DFT results

DFT (PBEsol) gives YGaAl<sub>2</sub> in P4/mmm a bulk elastic modulus of 78 GPa.
DFT (r2SCAN) gives GdYO2Se in P3m1 an effective mass of holes in the a–b plane of 0.60 m_0 and a c-axis hole mass m<sub>h</sub>,c of 4.7 m_0.
r2SCAN+rVV10 predicts that C<sub>20</sub>H<sub>5</sub>F<sub>5</sub> in P-1 has an average volume of carbon atoms by Bader partitioning of 11.3 Å^3, an average volume of hydrogen atoms by Bader partitioning of 6.6 Å^3 and an average volume of fluorine atoms by Bader partitioning of 15.5 Å^3.
DFT (r2SCAN) predicts that Mg<sub>3</sub>BeN<sub>2</sub>O in P4/mmm has a Voigt–Reuss–Hill shear modulus of 78.14 GPa, a Hill-averaged Young's modulus of 196.9 GPa, an elastic modulus C<sub>11</sub> of 302.4 GPa, an elastic modulus C<sub>12</sub> of 21.78 GPa and an elastic modulus C<sub>13</sub> of 62.10 GPa.